Within DFT (r2SCAN), the (211) surface of Ca6Ag16N (Im-3m) (ending in half a plane of Ca2Ag2 over 2 Ag) is found to have a workfunction of 3.1 eV.
Within DFT (PBEsol), a (100)-oriented surface of DyIr2Si2 (I4/mmm) (t_film = 8.1 Å) is found to have a workfunction of 4.4 eV.
Within DFT (r2SCAN), a (111)-oriented surface of Ca2Ir5B4 (Fmmm) (terminated by a half-occupied layer of Ir over Ca) is found to have a workfunction of 3.8 eV.
Within DFT (r2SCAN), a (110)-oriented surface of Ca5MgZn2 (I4/mcm) (terminated by Zn over Ca4Zn2) is found to have a workfunction of 3.3 eV.
A (100)-oriented surface of half-Heusler HfPdSn (F-43m) (terminated by a half-occupied layer of Pd over HfSn) was studied in DFT (r2SCAN), where its workfunction equals 3.8 eV.
The (110) surface of C15 ScAl2 (Fd-3m) (ending in Al over ScAl) was studied in DFT (r2SCAN), where its workfunction equals 4.4 eV.
A (10-17)-oriented surface of Zr2MnFe3 (R-3m) was studied in DFT (r2SCAN), where its workfunction equals 3.6 eV.
Within DFT (PBEsol), a Sb-on-Sn substitution (Sb_Sn) in a sheet of InSnTe (on 1 of 8 sublattice sites) is found to have a workfunction of 4.1 eV.
Within DFT (r2SCAN), a (100)-oriented surface of CaCu4In (F-43m) (terminated by 2 Cu over In) is found to have a workfunction of 4.2 eV.
Within DFT (r2SCAN), the (10-10) surface of TiNbGaC (P-6m2) (ending in Ga (out of Ti2Ga) over 2 Nb (out of Nb2Ga) and 2 C) is found to have a workfunction of 4.2 eV.
A (11-23)-oriented surface of Sc2CuAl3 (R-3m) was studied in DFT (r2SCAN), where its workfunction equals 3.9 eV.
Within DFT (PBEsol), a (110)-oriented surface of half-Heusler TiNiSb (without spin polarization) is found to have a workfunction of 4.4 eV.
A neutral Mn vacancy in a sheet of Ca2MnI6 (36-atom cell) was studied in DFT (LDA), where its workfunction equals 6.3 eV.
Within DFT (r2SCAN), the (110) surface of PaC2 (I4/mmm) is found to have a workfunction of 2.3 eV.
Within DFT (r2SCAN), the (201) surface of Ti3NbN4 (Cmmm) is found to have a workfunction of 2.8 eV.
Within DFT (r2SCAN), the (111) surface of ScRuPdGa (F-43m) (ending in Pd over Ga) is found to have a workfunction of 4.5 eV.
A (100)-oriented surface of arsenopyrite-type rhodium diantimonide (terminated by Sb over Rh) was studied in DFT (r2SCAN), where its workfunction equals 4.8 eV.
A (201)-oriented surface of HfTaNi (P4/mbm) (without spin polarization) was studied in DFT (r2SCAN), where its workfunction equals 4.0 eV.
Within DFT (r2SCAN), a (001)-oriented surface of CaPtAs (I4_1md) (terminated by Pt over As, Ca and Pt) is found to have a workfunction of 5.0 eV.
A (11-20)-oriented surface of MgSc2Pd4Sn (R-3m) (t_film = 4.6 Å) was studied in vdW-DF2, where its workfunction equals 4.1 eV.
Within DFT (r2SCAN), a (210)-oriented surface of pyrite-type copper ditelluride (terminated by 1.5 Te (out of 2 Te) over Cu) is found to have a workfunction of 5.0 eV.
Within DFT (PBEsol), a (010)-oriented surface of Co5PdNi6 (Cmmm) (t_film = 5.2 Å) is found to have a workfunction of 4.9 eV.
Within DFT (PBEsol), the (001) surface of UTcC2 (Pnma) (5.5 Å film) is found to have a workfunction of 4.8 eV.
A (150)-oriented surface of Ti3GaC (Cmcm) was studied in DFT (r2SCAN), where its workfunction equals 3.8 eV.